Simulation summary

Compound, Symmetry, Theory, Remark, Result
rhombohedral Cd2HgBe2Se5, R3m, r2SCAN, -, "volume of the conventional unit cell (hexagonal axes, Z = 3) 721.6 Å³"
ScP5, P21/m, r2SCAN, -, volume of the conventional unit cell 224.4 Å³; number of formula units Z 2
monoclinic Ca3Ta2O8, C2/m, r2SCAN, doubtful: two programs disagree under PBEsol, volume of the conventional unit cell (Z = 2) 379.7 Å³; volume per atom 14.60 Å³
tetragonal Mn2Sb, P4/nmm, SevenNet-l3i5 (machine-learned potential), not the ground state, volume of the conventional unit cell 99.80 Å³; number of atoms in the cell 6
trigonal Ba2SrZr2PbO9, P-3m1, HSE06, -, volume of the conventional unit cell 221.8 Å³; number of formula units Z 1; volume per atom 14.79 Å³
tetragonal MgHf2Au3, P4/mmm, revTPSS, -, volume of the conventional unit cell 109.7 Å³; number of formula units Z 1
scheelite LuVO4, -, PET-OMAD-S (machine-learned potential), -, volume of the conventional unit cell (Z = 4) 271.4 Å³
tetragonal Cs5AgO2Te, P4/mmm, SevenNet-l3i5+D3(BJ) (machine-learned potential), -, volume of the conventional unit cell 350.9 Å³; number of atoms in the cell 9
triclinic ZnNiCo3O8, P-1, r²SCAN+U, -, volume of the conventional unit cell 131.6 Å³; number of atoms in the cell 13
cubic NaCaSb, F-43m, r²SCANh, -, volume of the conventional unit cell (12 atoms) 398.9 Å³
rhombohedral CsGeCl3, R3m, HSE06, -, "volume of the conventional unit cell (hexagonal axes, Z = 3) 507.9 Å³; volume per atom 33.86 Å³"
tetragonal Ag2ScBSe4, I-4, HSE06, -, volume of the conventional unit cell 374.4 Å³; number of atoms in the cell 16
monoclinic Sc5GeSeS4, C2/m, r2SCAN, -, volume of the conventional unit cell 446.4 Å³; number of formula units Z 2; volume per atom 20.29 Å³
tetragonal Na2CdSnS4, I-4, r²SCAN+rVV10, -, volume of the conventional unit cell 413.9 Å³; number of formula units Z 2
CrAmO6, C2, r²SCAN+rVV10, -, volume of the conventional unit cell (16 atoms) 217.4 Å³
monoclinic Ga6PSb3As2, C2, PET-OMat-S (machine-learned potential), -, volume of the conventional unit cell (Z = 2) 631.7 Å³
orthorhombic ZrNiSi, Pnma, r2SCAN, -, volume of the conventional unit cell (Z = 4) 178.2 Å³
monoclinic Co3Ge2, C2/m, r2SCAN, -, volume of the conventional unit cell 126.6 Å³; number of atoms in the cell 10
rhombohedral Hf2TaC2N, R-3m, r2SCAN, -, volume of the conventional unit cell (hexagonal axes) 421.6 Å³; number of formula units Z 6
trigonal Hf2SnS4Se2, P3m1, rVV10, -, volume of the conventional unit cell 217.5 Å³; number of formula units Z 1
tetragonal La4Sb2Te, I-42d, r²SCAN+rVV10, -, volume of the conventional unit cell 897.7 Å³; number of formula units Z 4; volume per atom 32.06 Å³
cubic Cs2KIrH6, Fm-3m, vdW-DF2, -, volume of the conventional unit cell (Z = 4) 729.8 Å³
tetragonal B7NP6, I-4m2, PBEsol, -, volume of the conventional unit cell 299.6 Å³; number of atoms in the cell 28; volume per atom 10.70 Å³
orthorhombic SnS, Pnma, CHGNet 0.3.0 (machine-learned potential), doubtful: it relaxed to a cell whose proportions differ from the given one's by over 8%, volume of the conventional unit cell (8 atoms) 206.0 Å³